Calculated properties

crystal; space group; method; remark; result
Ti3Co3NiPtAl2; Cm; DFT-PBEsol; another spin order may be lower; net moment 0.83 μB/formula unit
Li2Al3AsS4; I-4m2; DFT-r2SCAN; -; magnetic moment per formula unit 0.00 μB
Pb2CrWO6; Fm-3m; DFT (LDA); another spin order may be lower; total spin moment 2.00 μB per formula unit
Sc5FeN6; P-3m1; DFT-r2SCAN; another spin order may be lower; net moment 1.00 μB/formula unit